First-principles data

## MgHg3S2TeSe (Pm)
DFT-r2SCAN results
cell volume V (8 atoms): 227.0 Å³
volume per atom: 28.37 Å³

## Mn₃Ga (No. 194)
DFT (LDA) results
cell volume V: 87.25 Å³
number of atoms in the cell: 8
volume per atom: 10.91 Å³

## Gd₃Ga₅O₁₂ garnet
DFT-r2SCAN results
cell volume V (Z = 8): 1896 Å³
volume per atom: 11.85 Å³

## rock-salt GeSe (No. 225)
CHGNet 0.3.0 (machine-learned potential) results
cell volume V: 181.8 Å³
number of atoms in the cell: 8
volume per atom: 22.72 Å³

## Sn2MoO7 (P21/c)
r2SCAN+rVV10 results
cell volume V: 964.0 Å³
number of formula units Z: 8

## AuAsTe (No. 15)
r2SCAN+rVV10 results
cell volume V (Z = 8): 598.8 Å³

## TiAu₂ (No. 139)
MS1 results
cell volume V: 99.09 Å³
number of atoms in the cell: 6
volume per atom: 16.51 Å³

## Al₃As₂Sb (No. 44)
AM05 results
cell volume V (12 atoms): 301.9 Å³
volume per atom: 25.16 Å³

## Y₃PdHg₂ (No. 164)
DFT-r2SCAN results
cell volume V (6 atoms): 144.1 Å³
volume per atom: 24.02 Å³

## BaSnTeO6 (P-6c2)
DFT-PBEsol results
cell volume V: 284.2 Å³
number of formula units Z: 2
volume per atom: 15.79 Å³

## LiFeS₂ (No. 164)
DFT (LDA) results
cell volume V (Z = 1): 53.59 Å³

## KPb2AcO6 (Pmn21)
DFT-r2SCAN results
cell volume V: 305.4 Å³
number of atoms in the cell: 20
volume per atom: 15.27 Å³

## BaCaTi₂O₆ (No. 38)
rigid-ion Morse (force field) results
remark: doubtful
cell volume V: 242.3 Å³
number of formula units Z: 2

## KNbO₃ (No. 6)
DFT-PBEsol results
cell volume V: 64.13 Å³
number of formula units Z: 1

## CdSe (No. 194)
DFT-PBE results
cell volume V: 112.8 Å³
number of formula units Z: 2

## CsVN₂ (No. 227)
PET-OMAD-S (machine-learned potential) results
cell volume V: 567.4 Å³
number of formula units Z: 8

## HfW₂O₈ (No. 198)
DFT-r2SCAN results
cell volume V (44 atoms): 771.3 Å³

## Ba₂Sr₂CdSc₂HfO₈Te₂ (No. 119)
DFT-r2SCAN results
cell volume V: 660.2 Å³
number of formula units Z: 2

## MgGa₂GeO₆ (No. 148)
DFT-PBEsol results
cell volume V (hexagonal axes, 30 atoms): 313.3 Å³
volume per atom: 10.44 Å³

## Ti₂Ru (No. 139)
r2SCAN+rVV10 results
cell volume V (6 atoms): 90.63 Å³
volume per atom: 15.10 Å³

## TcRu₃ (No. 25)
DFT-r2SCAN results
cell volume V (4 atoms): 54.60 Å³

## Pd₄In₃Sn₃ (No. 156)
DFT-r2SCAN results
cell volume V: 213.4 Å³
number of formula units Z: 1

## Cu₂ZnSnO₄ (No. 164)
DFT (LDA) results
cell volume V (8 atoms): 101.1 Å³

## Ge₃Sn (No. 8)
PET-MAD-S 1.6 (machine-learned potential) results
cell volume V (24 atoms): 624.0 Å³
volume per atom: 26.00 Å³

## V8W (I4/mmm)
DFT-PBEsol results
cell volume V: 238.6 Å³
number of formula units Z: 2
volume per atom: 13.26 Å³

## Ti₃VFe₄Sb₄ (No. 121)
DFT-r2SCAN results
cell volume V: 424.6 Å³
number of atoms in the cell: 24
volume per atom: 17.69 Å³

## MnBi (No. 63)
DFT-PBEsol results
cell volume V: 173.9 Å³
number of atoms in the cell: 8
volume per atom: 21.73 Å³

## YAgO₂ (No. 194)
DFT-r2SCAN results
cell volume V (8 atoms): 132.0 Å³
volume per atom: 16.50 Å³

## Mg2AlSn (I4/mmm)
DFT-r2SCAN results
cell volume V (8 atoms): 167.4 Å³
volume per atom: 20.93 Å³

## Zn₃Co₂Al₄O₁₂ (No. 12)
r2SCAN+U results
cell volume V: 789.6 Å³
number of atoms in the cell: 84

## BaNbSbO6 (Cm)
HISS results
cell volume V: 281.3 Å³
number of atoms in the cell: 18

## K₃Mg₂PCl₄ (No. 166)
r2SCAN+rVV10 results
cell volume V (hexagonal axes, Z = 3): 818.1 Å³
volume per atom: 27.27 Å³